monoclinic FeSbSe (P2_1/c); r2SCAN+rVV10; modulus of rigidity 97 GPa; tensile modulus 230 GPa